{"formula": "Ba3 O7 Ti2", "sg": "Fmm2", "xc": "r²SCAN", "remark": "signs depend on the cell's orientation", "ionic contribution to the Pockels coefficient r33 [pm/V]": -20.8, "ionic contribution to the Pockels coefficient r51 [pm/V]": -14.5, "ionic contribution to the Pockels coefficient r13 [pm/V]": -10.3, "ionic contribution to the Pockels coefficient r23 [pm/V]": -6.69, "ionic contribution to the Pockels coefficient r42 [pm/V]": -4.46}
{"formula": "Sb2O2(SO4)", "sg": "P21212", "xc": "r²SCAN and r²SCAN+rVV10", "remark": "signs depend on the cell's orientation", "ionic contribution to the Pockels coefficient r41 [pm/V]": -3.35, "ionic contribution to the Pockels coefficient r52 [pm/V]": -3.04, "ionic contribution to the Pockels coefficient r63 [pm/V]": -0.67}
{"formula": "MgBeSi2As4", "sg": "I-4", "xc": "r²SCAN", "remark": "signs depend on the cell's orientation", "ionic contribution to the Pockels coefficient r63 [pm/V]": -0.51, "ionic contribution to the Pockels coefficient r41 [pm/V]": -0.65, "ionic contribution to the Pockels coefficient r13 [pm/V]": 0.03, "ionic contribution to the Pockels coefficient r51 [pm/V]": 0.07}
{"formula": "InAlSeS2", "sg": "Cmc21", "xc": "r²SCAN and r²SCAN+rVV10", "remark": "signs depend on the cell's orientation", "ionic contribution to the Pockels coefficient r23 [pm/V]": -1.89, "ionic contribution to the Pockels coefficient r33 [pm/V]": -0.37, "ionic contribution to the Pockels coefficient r13 [pm/V]": -0.32, "ionic contribution to the Pockels coefficient r42 [pm/V]": 0.04, "ionic contribution to the Pockels coefficient r51 [pm/V]": 0.92}
{"formula": "In1 Mg2 N4 V1", "sg": "Pmn21", "xc": "r²SCAN", "remark": "signs depend on the cell's orientation", "ionic contribution to the Pockels coefficient r51 [pm/V]": -0.41, "ionic contribution to the Pockels coefficient r23 [pm/V]": 0.09, "ionic contribution to the Pockels coefficient r13 [pm/V]": -0.16, "ionic contribution to the Pockels coefficient r33 [pm/V]": -0.34, "ionic contribution to the Pockels coefficient r42 [pm/V]": -0.01}
{"formula": "Al2 Ca1 N6 Si2 Sr1", "sg": "P1", "xc": "r²SCAN", "remark": "signs depend on the cell's orientation", "ionic contribution to the Pockels coefficient r11 [pm/V]": -0.74, "ionic contribution to the Pockels coefficient r13 [pm/V]": -0.30, "ionic contribution to the Pockels coefficient r31 [pm/V]": -0.58, "ionic contribution to the Pockels coefficient r51 [pm/V]": -0.18, "ionic contribution to the Pockels coefficient r53 [pm/V]": -0.53, "ionic contribution to the Pockels coefficient r52 [pm/V]": -0.32}